[r2SCAN] VNi2Ga contact on c-BN(110): γ_int = 3.55 J m-2
[r2SCAN] Nb3In contact on Ge(001): γ_int = 0.40 J m-2
[r2SCAN] HfRu contact on InP(110): γ_int = 0.55 J m-2
[r2SCAN] Ga contact on InAlP2(110): γ_int = 0.46 J m-2
[r2SCAN] AgZn contact on GaN(000-1): γ_int = 1.15 J m-2
[r2SCAN] Ti5Sn3 contact on Ge(001): γ_int = 0.23 J m-2
[r2SCAN] YC2 on AlN(000-1): γ_int = 1.76 J m-2
[r2SCAN] NbO contact on Ga2AsP(110): γ_int = -0.21 J m-2
[r2SCAN] PtCoO2 contact on c-BN(001): γ_int = -1.22 J m-2
[r2SCAN] NbO contact on InAs(001): γ_int = 0.13 J m-2
[r2SCAN] CaAl2 contact on GaN(0001): γ_int = -0.39 J m-2
[r2SCAN] Pd2Si contact on F-terminated diamond(111): γ_int = -4.36 J m-2